| compound | space group | system | theory | remark | result |
|---|---|---|---|---|---|
| LiPrO₂ | P2₁/c, #14 | Zr_Pr | r2SCAN with HSE06 band edges | further charges may be stable | zero phonon line (hole capture at charge 0) 4.14 eV; relaxation energy (hole capture at charge 0) 1.09 eV; mean phonon energy (hole capture at charge 0) 56 meV; lower bound on the Huang Rhys factor (hole capture at charge 0) 19.3; classical barrier to nonradiative capture (hole capture at charge 0) 2.15 eV; emission peak if radiative (hole capture at charge 0) 3.05 eV |
| 2D heterostructure GaS/Sb₂Te₃ | - | - | HSE06 with r2SCAN's spin-orbit shift | - | theoretical lower sheet's gap 0.718 eV; theoretical upper sheet's gap 3.297 eV |
| YHf₄Co₅ | P4/mmm, #123 | - | PET-OMat-S (machine-learned potential) | - | bulk modulus 131 GPa |
| Ca4IrO6 | R-3c | - | DFT-r2SCAN | - | interband ε2 (3 eV) 0.82; interband ε2 (5 eV) 0.96 |
| NaC₂O₂ | P2₁/c, #14 | V_C⁰ (site 1 of 2), vs. pure elements, 40 atoms/cell | SCAN+rVV10 | doubtful: it includes the strain energy of another functional's geometry | defect formation energy 1.02 eV |
| Ba2CoB6O12 | R-3 | (01-12) surface, ending in O (out of BO) over Ba, B (out of BO) and O | r2SCAN+U | - | moment within spheres of topmost atoms (Co) 2.58 μB |
| ZrTiPd14 | P4/mmm | - | DFT-r2SCAN | - | width of hyperbolic range 0.00 eV; mean interband ε2 from 800 to 2500 nm 42 |
| Mg₂HgS₃ | Fdd2, #43 | - | DFT-HSE06 | - | theoretical least direct gap 2.75 eV; theoretical band gap with spin-orbit coupling 2.74 eV; theoretical least direct gap with spin-orbit coupling 2.74 eV |
| Ba₃Pd₂Ag₂Zn₄ | P3̄m1, #164 | - | DFT-r2SCAN | - | interband ε2 (3 eV) 7.8; interband ε2 (5 eV) 2.2 |
| monoclinic WO₃ | P2₁/c, #14 | - | r2SCAN with spin-orbit coupling | - | share of Rashba's pattern in the conduction edge's spins in r2SCAN 0.00 %; valley splitting of the valence edge in r2SCAN 0.000 meV |
| Cmcm TiSi2(010) on Fm-3m SrO(100) | - | - | r2SCAN+rVV10 with HSE06 band edges | this method failed a lab check: a barrier's change between two metals on one substrate | electron barrier 0.534 eV; hole barrier 4.24 eV |
| BaZrSi₂O₇ | C2, #5 | - | DFT-r2SCAN | - | elastic constant (C11) 295 GPa; elastic constant (C12) 78.8 GPa; elastic constant (C13) 95.1 GPa; elastic constant (C22) 169 GPa; elastic constant (C23) 117 GPa; elastic constant (C33) 203 GPa |
| CdCN2 | R-3m | Li on Cd's site | DD-RSH-CAM | - | transition level above valence band (0/-1) 0.09 eV; transition level below conduction band (0/-1) 4.48 eV |
| Nb₂Zn | P4₂/mnm, #136 | - | DFT-r2SCAN | - | nearest neighbours (Nb–Nb) 2.58 Å; nearest neighbours (Zn–Zn) 2.58 Å |
| NaCdAs | Pnma, #62 | hole transport | r2SCAN with spin–orbit coupling | The undoped crystal's own electrons and holes change the coefficient by 10 μV/K or more up to 10¹⁹ per cm³ at 300 K, up to 10¹⁹ at 600 K and up to 10²⁰ at 900 K, and the second set's often at heavier doping and lower temperature too. Those values, of which some even have their sign reversed, hang on the gap, and on giving electrons and holes the same relaxation time. r2SCAN can close a real gap. HSE06 gives these bands a gap of 0.14 eV | highest power factor over relaxation time (900 K) 36 ×10¹⁰ W/(m K² s) |
| HgGaSbTe | R3m, #160 | - | SevenNet-l3i5 (machine-learned potential) | without LO-TO splitting | top optical phonon 161 cm-1 |
| Sr₂ZnPdO₅ | Cmc2₁, #36 | V_Pd | DFT-HSE06 | - | transition level above valence band (-3/-4) 1.41 eV; transition level below conduction band (-3/-4) 0.50 eV |
| CuIn₃As₂Te₂ | P4̄m2, #115 | Hg_Cu, sublattice concentration 1/4 | DFT-HSE06 | - | theoretical widest gap near the Fermi level 0.327 eV; theoretical gap between filled and empty levels 0.000 eV |
| Ca₂Zn₂Sn | Immm, #71 | - | DFT-r2SCAN | - | width of hyperbolic range 0.00 eV; mean interband ε2 from 800 to 2500 nm 24 |
| V10Si6C | P-31m | - | DFT-r2SCAN | - | net moment 0.04 μB/atom |
| NaAl(CO3)(OH)2 | Imma | - | DFT-r2SCAN | - | distance to the next valence band 0.03 eV |
| PbLaPaO₂ | I4mm, #107 | - | DFT-r2SCAN | - | states at Fermi level with spin-orbit coupling 0.76 per eV per atom |
| popovite (Cu₅O₂(AsO₄)₂) | - | - | DFT-r2SCAN | - | rms displacement along one axis at 298 K (Cu) 0.099 Å; rms displacement along one axis at 298 K (As) 0.075 Å; rms displacement along one axis at 298 K (O) 0.098 Å |
| Y6As2TeSe3 | C2/m | - | r2SCAN+rVV10 | - | reflectance (450 nm) 20 %; reflectance (550 nm) 11 %; reflectance (633 nm) 21 %; reflectance (650 nm) 28 % |
| Sc₂CuSn₆ | Cmmm, #65 | - | DFT-r2SCAN | - | field gradient Vzz (Sc) -0.50 ×10²¹ V/m²; field gradient's asymmetry (Sc) 0.51; quadrupole coupling size (Sc) 2.66 MHz; highest NQR line (Sc) 0.555 MHz; field gradient Vzz (Cu) 0.53 ×10²¹ V/m²; field gradient's asymmetry (Cu) 0.60 |
| AcBrClF | R3m | - | r2SCAN+rVV10 | - | mean Bader basin volume (Ac) 22.5 Å³; mean Bader basin volume (Br) 38.8 Å³; mean Bader basin volume (Cl) 32.1 Å³; mean Bader basin volume (F) 13.0 Å³ |
| C16H10I2O2 | C2/c | - | r2SCAN+rVV10 shifted to the HSE06 gap | - | refractive index at 589 nm (along b) 1.92; refractive index at 589 nm (at 16° from c) 1.92; refractive index at 589 nm (at 18° from a) 2.04 |
| TeSe5 | C2 | electrons | r2SCAN with spin–orbit coupling | The undoped crystal's own electrons and holes change the coefficient by 10 μV/K or more up to 10¹⁸ per cm³ at 900 K, and the second set's often at heavier doping and lower temperature too. Those values hang on the gap, and on giving electrons and holes the same relaxation time. r2SCAN usually makes a gap too narrow. HSE06 gives these bands a gap of 1.30 eV | Seebeck coefficient at 900 K (doping 1e+18 per cm³) -363 μV/K; Seebeck coefficient at 900 K (doping 1e+19 per cm³) -382 μV/K; Seebeck coefficient at 900 K (doping 1e+20 per cm³) -222 μV/K; Seebeck coefficient at 900 K (doping 1e+21 per cm³) -127 μV/K |
| CaTiSb(PO₄)₃ | R3c, #161 | - | r2SCAN shifted to the HSE06 gap | - | refractive index at 589 nm (across c) 1.83; refractive index at 589 nm (along c) 1.84 |
| CsCl-type SmRh(111) surface | - | - | DFT-r2SCAN | - | work function 3.14 eV |
| MgZrAuZn | F4̄3m, #216 | - | DFT-r2SCAN | - | states at Fermi level with spin-orbit coupling 0.37 per eV per atom |
| Sr₂CoAuN | P4/mmm, #123 | - | DFT-HSE06 | - | elastic constant C33 281.4 GPa; elastic constant C44 26.05 GPa; Poisson's ratio (Hill average) 0.269; longitudinal speed of sound in a polycrystal 4.201 km/s; transverse speed of sound in a polycrystal 2.360 km/s; elastic Debye temperature 285.3 K |